First-principles data

* tetragonal potassium barium neptunium oxide (KBaNpO4) [I4mm]: r2SCAN meta-GGA calculated direct gap Eg^dir 1.07 eV, calculated band gap including spin-orbit coupling 0.45 eV
* tetragonal CaAg3In intermetallic [I4mm]: DFT (PBEsol) lowest ω_opt(Γ) (< 0 if imaginary) 78.30 cm-1
* monoclinic ZrMnAu4 intermetallic [C2/m]: DFT (PBEsol) bulk modulus K 154 GPa
* tetragonal GdCeO2I2 [P4mm]: r2SCAN+rVV10 shifted to the HSE06 gap refractive index for 589 nm light polarised normal to the c axis 2.04, c-axis refractive index at 589 nm 1.96
* FePt2 [Cmcm]: r2SCAN meta-GGA number of 3d electrons per iron atom in filled states 6.5, occupied Fe 3d band center relative to the Fermi level -3.64 eV, number of 5d electrons per platinum atom in filled states 9.0, occupied Pt 5d band center relative to the Fermi level -3.67 eV
* monoclinic Sr3Pd2Zn4 intermetallic [C2/m]: r2SCAN meta-GGA (remark: metallic, and in good metals electrons carry most of the heat) bulk-to-shear modulus ratio 2.66, longitudinal wave velocity 3.55 km/s, shear sound velocity 1.77 km/s, vm 1.99 km/s, Debye temp. 204 K, minimum lattice thermal conductivity 0.47 W/m·K
* BaSr2GaO [P4/mmm]: r2SCAN+rVV10 magnitude of CQ(Sr) 75.5 MHz, highest-frequency Sr NQR line 12.6 MHz, electric field gradient Vzz at Ga 3.93 ×10²¹ V/m², asymmetry parameter η of the Ga EFG tensor 0.78, magnitude of CQ(Ga) 16.3 MHz, highest-frequency Ga NQR line 8.91 MHz
* rhombohedral zinc nickel oxide (ZnNiO2) [R-3m]: r2SCAN+U net magnetic moment μ 0.00 Bohr magnetons per atom
* tetragonal iridium germanide (Ir3Ge) [I4/mcm], (101) slab, 6.6-Å-thick slab: TM workfunction 4.94 eV
* trigonal barium platinum oxide (BaPt2O6) [P-31m], (10-12) slab, top layer half a layer of BaO2, then O: r2SCAN meta-GGA surface relaxation Δz of the outer Ba atoms (relative to the slab center, outward positive) -0.52 Å
* orthorhombic hafnium cobalt silicide (Hf3Co4Si4) [Immm]: r2SCAN meta-GGA atomic volume 13.7 A^3/atom
* CaCoTe2O8 [Cmmm], (010) surface, ending in 2 O over CaCoTe2O4: r2SCAN+U surface formation energy 0.33 J m-2
* tetragonal RuLaAsO [P4/nmm]: r2SCAN meta-GGA near-Fermi-level density of states (DOS, window half-width ≈ 0.2 eV) 0.253 states/eV per atom
* cubic rubidium potassium bromide (Rb3KBr4) [Pm-3m]: r2SCAN + SOC Eg (r2SCAN+SOC) 4.83 eV
* YbP5 [P21]: HSE06 hybrid DFT size of the largest magnetic moment inside any ytterbium atomic sphere 0.88 μB
* triclinic C32H30Ag2N4O8 [P-1]: r2SCAN+rVV10 ⟨V_Bader⟩(Ag) 22.9 Å3, ⟨V_Bader⟩(C) 9.9 Å3, ⟨V_Bader⟩(O) 17.3 Å3, ⟨V_Bader⟩(N) 12.8 Å3, ⟨V_Bader⟩(H) 4.6 Å3